compound & symmetry & method & calculated lowest direct bandgap [eV] & calculated Eg^SOC [eV] & calculated spin-orbit-corrected direct band-gap energy [eV] \\
\hline
SbAs3Se6 & P21/m & HSE06 & 1.09 & 0.92 & 1.04 \\